According to r²SCAN, Ti7TaN8 (space group Fm-3m, no. 225) has a ZPE-induced relative change in equilibrium volume of 0.73 % of volume, a 300 K volume of 9.75 Å³/atom, a crystal density (300 K) of 6.69 g/cm3, a static bulk modulus of 300 GPa, a B(0 K) of 292 GPa and a B(300 K) of 288 GPa.